First-principles data

crystal; space group; method; remark; largest spin moment on one atom [μB]
CrV2MoO6 (chromium vanadium molybdenum oxide); R3; HSE06; doubtful; 2.661